beta-NaFeO2-type cadmium germanium nitride (CdGeN2); DFT (r2SCAN); vib. entropy (50 K) 6.4 J/(mol K); vib. entropy (100 K) 22.8 J/(mol K); vib. entropy (200 K) 54.0 J/(mol K); vib. entropy (298 K) 80.4 J/(mol K); vib. entropy (600 K) 138.8 J/(mol K); vib. entropy (1000 K) 186.8 J/(mol K)
Sr2NiAg [Amm2]; DFT (r2SCAN); energy above hull (E_hull) 110 meV/atom; energy of cohesion 2.83 eV/atom; N(EF) 0.52 per eV per atom; γ_bare 4.88 mJ/(mol K²); volumetric mass density 4.97 g cm⁻³
Pt4B [R-3m]; DFT (r2SCAN); energy above hull (E_hull) 25 meV/atom; energy of cohesion 5.95 eV/atom; N(EF) 0.58 per eV per atom; γ_bare 6.90 mJ/(mol K²); volumetric mass density 18.6 g cm⁻³; formation energy with SOC -0.140 eV/atom
Hf4CuInN2 [P-6m2]; DFT (r2SCAN); energy above hull (E_hull) 89 meV/atom; energy of cohesion 6.19 eV/atom; N(EF) 0.40 per eV per atom; γ_bare 7.52 mJ/(mol K²); volumetric mass density 12.07 g cm⁻³; formation energy with SOC -1.030 eV/atom
VRuP [Pnma]; DFT (r2SCAN); energy above hull (E_hull) 0.0 meV/atom; energy of cohesion 5.58 eV/atom; N(EF) 0.27 per eV per atom; γ_bare 1.89 mJ/(mol K²); volumetric mass density 7.65 g cm⁻³
La2Pd3ZnP4 [P-4m2]; DFT (r2SCAN); energy above hull (E_hull) 85 meV/atom; energy of cohesion 4.51 eV/atom; N(EF) 0.37 per eV per atom; γ_bare 8.6 mJ/(mol K²); volumetric mass density 7.19 g cm⁻³
melt-quenched amorphous W55Si21P24; DFT (r2SCAN) (remark: a learned potential made the glass); N(EF) 0.46 per eV per atom; γ_band 1.3 ×10⁻⁴ k_B/K per atom
B1 magnesium selenide (MgSe); PET-OMAD-S (machine-learned potential); mean coefficient of linear thermal expansion at T = 300 K 19.64 10⁻⁶/K; Grüneisen parameter at 300 K 1.920; isobaric heat capacity Cp at T = 300 K 48.76 J/(mol K); S at 298.15 K 67.56 J/(mol K) [lab value: heat capacity = 47.98 J/(mol K) (rock salt, 298 K), standard entropy = 62.76 J/(mol K) (rock salt, 298 K)]